DFT results

[r2SCAN+rVV10] NaBrO2·3H2O (P-1, #2): unit cell volume (Z = 2) = 263.4 Å³
[MACE-MPA-0 (machine-learned potential)] RhNi3Co4Ru4 (Fmm2, #42): unit cell volume (Z = 4) = 597.4 Å³
[SevenNet-0+D3(BJ) (machine-learned potential)] MgNa2Cl2Br2 (Cmmm, #65): unit cell volume = 346.6 Å³, number of formula units Z = 2, volume per atom = 24.76 Å³
[PET-MAD-S 1.6 (machine-learned potential)] Al2Ca (R-3m, #166) (remark: doubtful: it relaxed to a cell whose proportions differ from the given one's by over 8%): unit cell volume (hexagonal axes) = 213.7 Å³, number of atoms in the cell = 9
[MACE-MPA-0 (machine-learned potential)] ZnCs2F5 (P4/mmm, #123): unit cell volume = 198.6 Å³, number of atoms in the cell = 8, volume per atom = 24.83 Å³
[r2SCAN meta-GGA] Hf2ScYSrN5 (R3m, #160): unit cell volume (hexagonal axes, 30 atoms) = 395.1 Å³
[RPBE+D3] AlSb: unit cell volume (Z = 4) = 237.1 Å³
[PET-OMat-S (machine-learned potential)] AgInCuSn (Pm): unit cell volume (Z = 2) = 168.5 Å³
[r2SCAN+rVV10] MgCe2K3S6 (C2/m, #12): unit cell volume = 619.0 Å³, number of formula units Z = 2
[DFT-LDA] Sn3Ag2Ni2 (Amm2, #38): unit cell volume = 252.7 Å³, number of formula units Z = 2
[SevenNet-l3i5 (machine-learned potential)] InNi2La (R-3m, #166): unit cell volume (hexagonal axes) = 240.9 Å³, number of atoms in the cell = 12
[r2SCAN meta-GGA] Al6Cu5LiTe12 (C2, #5): unit cell volume (48 atoms) = 1332 Å³
[MACE-MPA-0 (machine-learned potential)] NiPd2Co2Fe5 (Amm2, #38): unit cell volume = 253.8 Å³, number of atoms in the cell = 20
[r2SCAN meta-GGA] Al24Pd9La4 (P-1, #2): unit cell volume (Z = 1) = 658.2 Å³
[r2SCANh] SnBe2GeP4 (I-4, #82): unit cell volume = 297.3 Å³, number of atoms in the cell = 16
[PET-MAD-S 1.6 (machine-learned potential)] SrPF (Cmcm, #63): unit cell volume = 230.8 Å³, number of atoms in the cell = 12, volume per atom = 19.23 Å³
[DFT-LDA] TlTiO5P (Pna21, #33): unit cell volume (Z = 8) = 855.0 Å³
[r2SCAN+rVV10] NbLi3OCl5 (Cmmm, #65): unit cell volume = 736.0 Å³, number of formula units Z = 4
[r2SCAN meta-GGA] In3AlCd2O8 (R-3m, #166): unit cell volume (hexagonal axes) = 545.5 Å³, number of atoms in the cell = 42
[GGA-PBEsol] SrRuFeGe2 (I-4m2): unit cell volume (Z = 2) = 180.2 Å³
[r2SCAN meta-GGA] oldhamite (CaS): unit cell volume (8 atoms) = 184.8 Å³
[r2SCAN meta-GGA] CuLi2AsS4 (I-42m, #121): unit cell volume = 306.9 Å³, number of formula units Z = 2
[SevenNet-l3i5 (machine-learned potential)] MgPtHf4 (C2/m, #12): unit cell volume = 247.0 Å³, number of formula units Z = 2
[PET-OMat-S (machine-learned potential)] AgHf2 (I4/mmm, #139): unit cell volume (6 atoms) = 124.5 Å³
[r2SCAN meta-GGA] Cs2MgGe4 (Cmcm): unit cell volume = 1029 Å³, number of formula units Z = 4
[SevenNet-0 (machine-learned potential)] In5Ga3O12 (P1): unit cell volume = 231.7 Å³, number of formula units Z = 1, volume per atom = 11.58 Å³
[r2SCAN meta-GGA] Bi2Ti2Na2O (I4/mmm, #139): unit cell volume (14 atoms) = 298.8 Å³, volume per atom = 21.34 Å³
[GGA-PBEsol] AlMn2B2 MAB phase: unit cell volume (10 atoms) = 88.87 Å³
[GGA-PBEsol] Ag5Ti2 (I4/mmm, #139): unit cell volume = 232.2 Å³, number of formula units Z = 2
[r2SCAN+U] W2VMnLi4O12 (P1, #1): unit cell volume = 199.2 Å³, number of formula units Z = 1
[DFT-LDA] SnZnTi2 (I-4m2, #119): unit cell volume = 131.0 Å³, number of formula units Z = 2
[PET-MAD-S 1.6+D3(BJ) (machine-learned potential)] InSb: unit cell volume = 275.4 Å³, number of formula units Z = 4